First-principles data

[MACE-MPA-0 (machine-learned potential)] Fe5Co2Ni5 (C2/m): volume of the conventional unit cell = 274.2 Å³, number of formula units Z = 2, volume per atom = 11.42 Å³
[SevenNet-0 (machine-learned potential)] PbSe (lead selenide) (P6_3/mmc): cell volume V (Z = 2) = 149.2 Å³
[DFT-r2SCAN] ScMnAu4 (P4/mmm): unit cell volume (Z = 1) = 105.7 Å³, volume per atom = 17.62 Å³
[DFT-r2SCAN] Nb5MoC3P3 (P3m1): cell volume = 161.1 Å³, number of formula units Z = 1, volume per atom = 13.43 Å³
[r2SCAN+rVV10] Tl4YCl7 (C2/m): volume of the unit cell = 726.0 Å³, number of formula units Z = 2, volume per atom = 30.25 Å³
[PBEsol+D3] Cs2MgPbS4 (I-42m): cell volume = 456.6 Å³, number of atoms in the cell = 16
[r2SCAN+rVV10] InSbSe (Pm): cell volume V = 191.1 Å³, number of atoms in the cell = 6, volume per atom = 31.85 Å³
[DFT-PBEsol] Mn2HgTe3 (I-4m2) (remark: not the ground state): unit-cell volume (12 atoms) = 378.8 Å³